Simulation summary

Crystal	Space group	Functional	Remark	Result
La5NiSe4	R-3m	r2SCAN+rVV10	-	volume of the unit cell (hexagonal axes) 1663 Å³; number of formula units Z 6; volume per atom 27.71 Å³
Ga3InP3Sb	#156	PBEsol	-	unit cell volume (8 atoms) 187.5 Å³
CdHgS2 (cadmium mercury sulfide)	#156	Stillinger-Weber (force field)	-	volume of the unit cell 99.94 Å³; number of atoms in the cell 4
BNi6Si2	#189	r2SCAN+rVV10	-	cell volume V (Z = 1) 89.26 Å³
ErCuO3	Pbcm	r²SCAN	-	unit cell volume 234.4 Å³; number of formula units Z 4
CuAgS (copper silver sulfide)	#12	vdW-DF-C09	-	unit cell volume (Z = 4) 185.4 Å³
MgSi2O5	Pbcn	r²SCAN	-	volume of the unit cell (Z = 4) 353.3 Å³
Y-Hf-Re compound YHf2Re6	#63	r²SCAN	-	conventional cell volume (Z = 8) 1266 Å³; volume per atom 17.58 Å³
KGaTe2 (potassium gallium telluride)	#122	B1WC	-	volume of the conventional unit cell 560.8 Å³; number of formula units Z 4; volume per atom 35.05 Å³
C9H15N3O6S	#2	r2SCAN+rVV10	-	unit cell volume (Z = 2) 587.5 Å³
NiO6SbSc2	#1	r2SCAN+U+rVV10	-	volume of the unit cell 985.6 Å³; number of formula units Z 8; volume per atom 12.32 Å³
yttrium monoselenide	#186	SevenNet-l3i5 (machine-learned potential)	doubtful: it relaxed to a cell whose proportions differ from the given one's by over 8%	unit cell volume (4 atoms) 125.4 Å³
Fe3NiP	Pm-3m	PBEsol	-	volume of the conventional unit cell (Z = 1) 67.55 Å³
Zr-Ir-Ga compound ZrIrGa5	#123	r2SCAN+SOC	-	unit-cell volume (7 atoms) 119.1 Å³; volume per atom 17.01 Å³
Cu-Pt-Au compound Cu7PtAu	#44	PBEsol	-	unit cell volume (18 atoms) 224.1 Å³
Hg5PbS3Se3	#156	N12	-	volume of the unit cell 347.4 Å³; number of atoms in the cell 12
3R-CaSi2	R-3m	PBEsol+D3	-	volume of the conventional unit cell (hexagonal axes) 194.0 Å³; number of formula units Z 3
Ge2SiC	P-4m2	PET-MAD-S 1.6 (machine-learned potential)	-	unit-cell volume 65.41 Å³; number of formula units Z 1
Eu3HgSTe3	#160	PBEsol	-	conventional cell volume (hexagonal axes) 703.5 Å³; number of formula units Z 3
AgH6IrKNa	#216	r2SCAN+D3(BJ)	-	cell volume V 433.5 Å³; number of atoms in the cell 40
Cs2TaOBr5	I4mm	TM	-	unit cell volume (18 atoms) 589.5 Å³; volume per atom 32.75 Å³
Hg4Zn3BeSe8 (mercury zinc beryllium selenide)	#17	r2SCAN+rVV10	-	unit-cell volume 785.6 Å³; number of formula units Z 2
RuRh2Ga3	P4/mmm	HISS	-	volume of the conventional unit cell 79.36 Å³; number of atoms in the cell 6; volume per atom 13.23 Å³
AgO4Se	#2	HSE06	doubtful: it relaxed to a cell whose proportions differ from the given one's by over 8%	unit-cell volume 202.1 Å³; number of formula units Z 2
Nb2CuCo	P4/mmm	PBE	-	conventional cell volume (Z = 1) 58.61 Å³
hexagonal gallium(III) sulfide	#169	r²SCAN	-	volume of the unit cell 658.8 Å³; number of atoms in the cell 30
MoP	Pnma	optPBE-vdW	-	unit-cell volume (8 atoms) 119.3 Å³
Co-V compound CoV	#221	MACE-MPA-0 (machine-learned potential)	-	cell volume (Z = 1) 24.02 Å³
CoPtNiSi3 (cobalt platinum nickel silicide)	#160	HSE06	-	cell volume (hexagonal axes, Z = 3) 240.7 Å³; volume per atom 13.37 Å³
Sr2SnWO6 (strontium tin tungsten oxide)	#4	r2SCAN+rVV10	-	cell volume (20 atoms) 303.8 Å³
VN4 (vanadium nitride)	#2	r²SCAN	not the ground state	cell volume 42.71 Å³; number of atoms in the cell 5
Y3Ga3Si (yttrium gallium silicide)	#44	r²SCAN	-	cell volume V (Z = 2) 308.8 Å³